{"compound": "Cu2SrO3", "space_group": "Cmmm", "system": "Bi(Sr) center, substitution level 1/6", "method": "DFT-HSE06", "density of states within about 0.4 eV of the Fermi level [states/eV per atom]": 0.258}
{"compound": "orthorhombic SiAs2", "space_group": "Pbam", "method": "r²SCAN+rVV10", "energy above hull [meV/atom]": 0.0, "cohesive energy [eV/atom]": 3.75, "density [g/cm³]": 4.23, "experiment": "density 4.3 g/cm³"}
{"compound": "Al6IrLa", "space_group": "P4/mmm", "method": "r²SCAN+SOC", "density of states within about 0.4 eV of the Fermi level [states/eV per atom]": 0.314}
{"compound": "ZnCo5Sc12", "space_group": "Immm", "method": "DFT-r2SCAN", "nearest neighbours (Co–Co) [Å]": 2.18, "nearest neighbours (Sc–Co) [Å]": 2.51, "nearest neighbours (Sc–Zn) [Å]": 2.95}
{"compound": "WCa2BaN4", "space_group": "Pbca", "method": "DFT-r2SCAN", "electron density of states mass [m_e]": 3.2, "effective density of conduction states at 300 K [per cm³]": 1.4e+20, "distance to the next conduction band [eV]": 0.00, "hole mass [m_e]": 6.9, "hole density of states mass [m_e]": 10, "effective density of valence states at 300 K [per cm³]": 8.4e+20}
{"compound": "GaRh5Mg2B2", "space_group": "P4/mbm", "system": "neutral Va(Rh) center, 8j site at (0.07, 0.22, 0.5), Rh-rich conditions", "method": "DFT-r2SCAN", "formation energy [eV]": 2.31}
{"compound": "CaPt5Si3", "space_group": "Cmcm", "method": "DFT-r2SCAN", "calculated band gap with spin-orbit coupling [eV]": 0.00}
{"compound": "SnInNi2Ba", "space_group": "P4/nmm", "method": "DFT-r2SCAN", "field gradient Vzz (Ba) [×10²¹ V/m²]": 1.40, "field gradient's asymmetry (Ba)": 0.00, "quadrupole coupling size (Ba) [MHz]": 7.99, "highest NQR line (Ba) [MHz]": 4.00, "field gradient Vzz (In) [×10²¹ V/m²]": -1.57, "field gradient's asymmetry (In)": 0.00}
{"compound": "Cu2SnSe2S", "space_group": "Cmc21", "method": "DFT-r2SCAN", "free path beyond which half of the heat is carried at 300 K by the Boltzmann equation in r2SCAN [nm]": 234.8, "share of the heat-carrying phonons' scattering that is by four-phonon collisions at 300 K by the Boltzmann equation in r2SCAN [%]": 17.8}
{"compound": "DyNaRb2Cl6", "space_group": "Fm-3m", "method": "DFT-HSE06", "remark": "4f levels left out", "calculated band gap [eV]": 6.50}
{"compound": "GaIn5As2Sb4", "space_group": "Cm", "system": "under biaxial strain of +1% in the (010) plane, other dimensions fixed", "method": "DFT-r2SCAN", "energy relative to the unstrained cell [meV/atom]": 2.170, "mean in-plane stress, positive in tension [GPa]": 1.116}
{"compound": "Mn2K3Cl2F5", "space_group": "I4/mmm", "method": "r²SCAN+U", "electron mass (in the ab plane) [m_e]": 0.52, "electron mass (along c) [m_e]": 0.49}
{"compound": "InMnCl3", "space_group": "C2/m", "method": "r²SCAN+U+rVV10", "hole density of states mass [m_e]": 5.8, "effective density of valence states at 300 K [per cm³]": 3.5e+20, "distance to the next valence band of its spin [eV]": 0.00}
{"compound": "AlCa3As3", "space_group": "Pnma", "system": "300 K", "method": "DFT-r2SCAN", "lattice thermal conductivity [W/(m K)]": 2.3, "isotopically pure lattice thermal conductivity [W/(m K)]": 2.4, "lattice thermal conductivity in 100 nm grains [W/(m K)]": 1.8, "lattice thermal diffusivity [mm²/s]": 1.5, "isochoric heat capacity [MJ/(m³ K)]": 1.58, "heat capacity weighted anharmonic linewidth percent of frequency": 1.4}
{"compound": "AlGa6Ag2", "space_group": "P-6m2", "method": "DFT-r2SCAN", "field gradient Vzz (Ag) [×10²¹ V/m²]": 3.30, "field gradient's asymmetry (Ag)": 0.00, "field gradient Vzz (Al) [×10²¹ V/m²]": 1.10, "field gradient's asymmetry (Al)": 0.00, "quadrupole coupling size (Al) [MHz]": 3.90, "highest NQR line (Al) [MHz]": 1.17}
{"compound": "ZnCs3Cl5", "space_group": "I4/mcm", "system": "free carriers (electrons)", "method": "r²SCAN with spin–orbit coupling", "highest power factor over relaxation time (300 K) [×10¹⁰ W/(m K² s)]": 2.7, "highest power factor over relaxation time (600 K) [×10¹⁰ W/(m K² s)]": 7.3, "highest power factor over relaxation time (900 K) [×10¹⁰ W/(m K² s)]": 12}
{"compound": "Li3WF7", "space_group": "R3m", "method": "r²SCAN+U shifted to the HSE06 gap", "onset of direct absorption at 1 per μm [eV]": 6.89, "calculated onset above band gap [eV]": 3.59, "onset of direct absorption at 10 per μm [eV]": 7.43, "direct absorption at 589 nm [per μm]": 0.00, "efficiency of an ideal solar cell 0.5 μm thick by direct absorption [%]": 0.2}
{"compound": "SrSiAs2", "space_group": "I-42d", "method": "HLE16", "mean electronic relative permittivity": 8.865, "long-wavelength refractive index (mean over directions)": 2.978}
{"compound": "GaZn16Sc2", "space_group": "R3m", "method": "DFT-r2SCAN", "plasma frequency [eV]": 4.18, "rms Fermi velocity [×10⁵ m/s]": 7.03, "resistivity times mean free path [×10⁻¹⁶ Ω m²]": 20.8, "lowest plasma frequency [eV]": 4.01, "highest plasma frequency [eV]": 4.50, "resistivity times mean free path along best axis [×10⁻¹⁶ Ω m²]": 18.6}
{"compound": "SnRhSr2O6", "space_group": "P21/c", "method": "DFT-r2SCAN", "electron mass (at 4° from c) [m_e]": 3.1, "electron mass (at 4° from the normal to the bc plane) [m_e]": 6.8, "electron mass (along b) [m_e]": 8.2}
{"compound": "ZrHf7O16", "space_group": "I-4m2", "system": "free carriers (electrons)", "method": "HSE06 with spin–orbit coupling", "Seebeck coefficient at 600 K (doping 1e+18 per cm³) [μV/K]": -680, "Seebeck coefficient at 600 K (doping 1e+19 per cm³) [μV/K]": -482, "Seebeck coefficient at 600 K (doping 1e+20 per cm³) [μV/K]": -288, "Seebeck coefficient at 600 K (doping 1e+21 per cm³) [μV/K]": -119}
{"compound": "Sr3Au4Ga2", "space_group": "C2/m", "method": "DFT-r2SCAN", "shear modulus [GPa]": 19.7, "Young's modulus [GPa]": 52.7, "Poisson ratio": 0.34, "density [g/cm³]": 8.91, "hydrostatic bulk modulus [GPa]": 53.8, "universal anisotropy index": 0.57}
{"compound": "BaNa2As4", "space_group": "C2/c", "method": "DFT-HSE06", "calculated least direct gap [eV]": 1.23, "calculated band gap with spin-orbit coupling [eV]": 0.58}
{"compound": "RhCuK2Cl6", "space_group": "Fm-3m", "method": "r²SCAN with spin–orbit coupling", "valence spin splitting [meV]": 0.00, "valence spin splitting coefficient α [eV Å]": 0.00, "conduction spin splitting [meV]": 0.00, "conduction spin splitting coefficient α [eV Å]": 0.00}